According to r2SCAN with HSE06 band edges, substitutional Al on the Ga site (AlGa) in zinc-blende gallium monoarsenide (in the growth that favours it most) has a defect formation energy E^f for a mid-gap Fermi level of 0.03 eV.
At the DFT-PBEsol level, Hf2NSe (P63/mmc) shows a ρ(300 K) of 27 μΩ·cm.
At the r2SCAN+rVV10 level, the (10-1) surface of Sn5Se4 (P21/c) (ending in Se over Sn, Sn and Sn and, on the other side, ending in Se over Sn and Sn) shows a surface energy averaged over both terminations of 0.42 J/m² and a half the trace of the mean surface stress tensor (tensile positive) of 0.4 N/m.
At the optPBE-vdW level, ScMgPt2Al (I-4m2) shows a formation energy per atom of -0.9 eV/atom.
At the DFT-r2SCAN level, BaAu2Al (P63/mmc) shows a width of the photon-energy range with hyperbolic dispersion of 0.00 eV and a mean imaginary dielectric constant ε₂ due to interband transitions at wavelengths of 800 to 2500 nm of 23.
At the DFT-r2SCAN level, a (201)-oriented AgZn3 surface (Pmmn) shows an E_surf of 0.8 J/m².
According to r2SCAN+rVV10, LuRh2(110) (Fd-3m) deposited on RbLuO2(10-14) (R-3m) (remark: this method failed a lab check: work of separation) has a work of separation of 1.68 J/m².
According to r2SCAN+rVV10, La3Cu3Bi4 (I-43d) has a constant-volume specific heat capacity at 298 K of 0.169 J g⁻¹ K⁻¹.
At the r2SCAN+rVV10 level, Ho2CdS4 spinel (at 300 K) shows a median phonon mean free path for heat conduction of 160 nm, a median speed of heat-carrying phonons of 2.1 km s⁻¹ and a median phonon lifetime (heat-carrying modes) of 74 ps.
According to r2SCAN+rVV10, C5H10ErNO8 (P21) has an elastic modulus c44 of 23.4 GPa, an elastic modulus c55 of 16.6 GPa, an elastic modulus c66 of 16.2 GPa, an elastic modulus c15 of -1.8 GPa, an elastic modulus c25 of 0.4 GPa and an elastic modulus c35 of -3.2 GPa.
At the DFT-r2SCAN level, V5Rh6Si (Immm) shows a V 3d orbital occupancy per atom of 3.8, a centroid of the occupied V 3d PDOS (EF = 0) of -2.20 eV, a Rh 4d orbital occupancy per atom of 8.3, a centroid of the occupied Rh 4d PDOS (EF = 0) of -3.48 eV, a Si 3p orbital occupancy per atom of 2.9 and a centroid of the occupied Si 3p PDOS (EF = 0) of -4.78 eV.
At the DFT-r2SCAN level, InSn (P4/mmm) (at 4 GPa) (remark: without LO-TO splitting) shows a maximum zone-center phonon frequency (no LO-TO splitting) of 106 cm⁻¹.
According to r2SCAN+rVV10 shifted to the HSE06 gap, 2H-vanadium(IV) sulfide has a calculated absorption onset relative to the band gap of 0.22 eV, a direct optical absorption onset E_onset at 10 μm⁻¹ of 1.47 eV, an optical absorption coefficient for vertical transitions at a wavelength of 589 nm of 26 per μm and a maximum theoretical PV efficiency for a 0.5-micrometer-thick absorber (direct absorption only) of 20.3 %.
According to DFT-r2SCAN, Ca3Co4Ga2 (C2/m) has a N(EF) of 0.36 per eV per atom.
At the SevenNet-l3i5 (machine-learned potential) level, Ta4Zr2C3 (P31m) shows a wavenumber of the lowest-lying optical phonon at the Brillouin zone centre (negative if imaginary) of 121.8 cm⁻¹.
At the DFT-r2SCAN level, Sc4Co7Ge6 (Im-3m) shows a vibrational Helmholtz energy A_vib at 50 K of 38 meV per atom, a vibrational Helmholtz energy A_vib at 100 K of 36 meV per atom, a vibrational Helmholtz energy A_vib at 200 K of 22 meV per atom, a vibrational Helmholtz energy A_vib at 298 K of -2 meV per atom, a vibrational Helmholtz energy A_vib at 600 K of -117 meV per atom and a vibrational Helmholtz energy A_vib at 1000 K of -329 meV per atom.